| compound | symmetry | case | theory | remark | result |
|---|---|---|---|---|---|
| orthorhombic TaLaO4 | - | lanthanum self-interstitial (La_i) | HSE06 | The perfect crystal gains by a distortion that a defect or a carrier set off in another calculation, so it is probably unstable at 0 K, and these numbers are for the undistorted form | emission width at 300 K (hole capture at charge +2) 0.64 eV |
| (110)-oriented cubic ZrSrO3 surface | No. 221 | - | r2SCAN | - | surface energy 1.17 J/m2 |
| C10H6S2 | No. 2 | 1 GPa | r2SCAN+D3(BJ) | without LO-TO splitting | top optical phonon 3260 cm-1 |
| AuRbSe | No. 63 | nitrogen at the selenium position (NSe), defect formation energy minimized over growth conditions | r2SCAN+rVV10 with HSE06 band edges | - | formation energy with Fermi level in mid gap 3.53 eV |
| V4O9 | No. 65 | - | r2SCAN+U | - | mean Bader basin volume (V) 7.4 Å³; mean Bader basin volume (O) 14.8 Å³ |
| R3m InSe(0001)/P4/nmm LaOF(101) junction | - | - | r2SCAN+rVV10 with HSE06 band edges | - | valence offset (film less substrate) 0.87 eV; conduction offset (film less substrate) -4.40 eV |
| PuTlH2Cl8 | No. 2 | - | r2SCAN+rVV10 | - | energy above hull 79 meV/atom; cohesive energy 3.06 eV/atom; density 3.73 g/cm³; formation energy with spin-orbit coupling -1.300 eV/atom |
| Al4CuIrCa2 | No. 38 | - | r2SCAN | - | field gradient Vzz (Cu) -1.90 ×10²¹ V/m²; quadrupole coupling size (Cu) 10.1 MHz; highest NQR line (Cu) 5.06 MHz |
| BaHgNpBr6 | P312 | - | r2SCAN+rVV10 | - | effective density of valence states at 300 K 2.1e+19 per cm³; distance to the next valence band of its spin 1.03 eV; distance to the valence top of the other spin 0.09 eV |
| Rh3Y2Ge | No. 166 | - | r2SCAN | - | reflectance (450 nm) 59 %; reflectance (550 nm) 59 %; reflectance (633 nm) 60 %; reflectance (650 nm) 60 % |
| C8H4Br2O2 | No. 15 | - | r2SCAN+rVV10 | - | energy above hull 384 meV/atom; cohesive energy 5.03 eV/atom; density 2.39 g/cm³ |
| TaCoSe2 | No. 14 | - | HSE06 | - | theoretical least direct gap 0.25 eV |